DFT results

TbScGeSiH2 [Amm2]
functional: phonons alone in r²SCAN, at 300 K
r2SCAN electron mean free path at 300 K: 10.9 nm

Zn4PdNi3 [I4/mmm]
functional: phonons alone in r²SCAN, at 300 K
r2SCAN electron mean free path at 300 K: 26.8 nm

SrCu4P3 [P4/mmm]
functional: phonons alone in r²SCAN, at 300 K
r2SCAN electron mean free path at 300 K: 9.6 nm